DFT results

Fm-3m NiSi2(111) on Fm-3m K2Te(111) | r2SCAN+rVV10 (remark: this method failed a lab check: work of separation) | interfacial work of separation 0.385 J/m²
C₈H₉BrO₂ (Pnma, orthorhombic) | r2SCAN+rVV10 shifted to the HSE06 gap | zero-frequency electronic refractive index 1.77 | high-frequency dielectric constant ε∞ 3.13 | n at 589 nm 1.81 | long-wavelength refractive-index anisotropy 0.104 | Δn at 589 nm 0.119 | Abbe number (νd) 25
Ni₅AsTe₂ (I4/mmm, tetragonal), 2D sheet, layer count 3 | rVV10 (remark: doubtful) | energy of cleavage 0.58 J/m²
Au₆Pd₅Ca (Cmmm, orthorhombic) | r2SCAN | interband contribution to ε2 at 0.5 eV 65 | interband contribution to ε2 at 0.75 eV 33 | interband contribution to ε2 at 1 eV 24 | interband contribution to ε2 at 1.25 eV 21 | interband contribution to ε2 at 1.5 eV 19 | interband contribution to ε2 at 2 eV 15
ordered Mg₀.₅Cd₀.₅Se (I4̄2d, tetragonal) | HSE06 | net magnetic moment μ 0.00 μ_B/atom
indium-germanium-tellurium glass (12 at.% In, 8 at.% Ge and 80 at.% Te) | r2SCAN+rVV10 (remark: a learned potential made the glass) | volumetric mass density 5.681 g/cm³ | Young's modulus E 21.811 GPa | ⟨CN⟩ 2.737 | mean nearest-neighbour bond distance 2.816 Å | energy of formation from the elements -0.029 eV per atom
NbAlPb₂O₆ (Fm3̄m, cubic) | SevenNet-l3i5 (machine-learned potential) (remark: without LO-TO splitting) | highest Γ-point phonon frequency 782 cm-1
Rb2PoTe3O12 (R-3m) | r2SCAN | hole eff. mass (ab plane) 2.0 m₀ | hole effective mass along the c axis 3.5 m₀
CrPdO₂ delafossite | r2SCAN | polycrystalline shear modulus G 72.2 GPa | Young's modulus (isotropic average) 192 GPa | aggregate Poisson's ratio 0.331 | c11 257 GPa | c12 106 GPa | c13 138 GPa
Pd9InAl2 (P4/mmm) | r2SCAN | interband contribution to ε2 at 0.5 eV 33 | interband contribution to ε2 at 0.75 eV 23 | interband contribution to ε2 at 1 eV 23 | interband contribution to ε2 at 1.25 eV 26 | interband contribution to ε2 at 1.5 eV 25 | interband contribution to ε2 at 2 eV 32
HgCaF₆ (R3̄, rhombohedral) | r2SCAN | saturation magnetization 0.19 T
Al₂CuCo₃ (P4mm, tetragonal) | PBEsol | volume 11.4 Å³/atom
Zn₄Au₃PdSr₂ (P4̄m2, tetragonal) | r2SCAN | G 12.7 GPa | elastic modulus 36.1 GPa | Poisson coefficient 0.42 | ρ_calc 9.05 g/cm³ | bulk modulus of elasticity 75.9 GPa | universal elastic anisotropy (AU) 2.8
CaPO3 (P21/c) | r2SCAN | G 20.8 GPa | elastic modulus 51.9 GPa | Poisson coefficient 0.25 | ρ_calc 2.57 g/cm³ | bulk modulus of elasticity 29.7 GPa | universal elastic anisotropy (AU) 2.9
PbCa (P4/mmm, tetragonal) | r2SCAN | real permittivity ε′ at 633 nm -6.0 | imaginary part of the relative permittivity at 633 nm 7.1
Al₄Mg₇La₃ (C2/m, monoclinic) | r2SCAN | volume 24.9 Å³/atom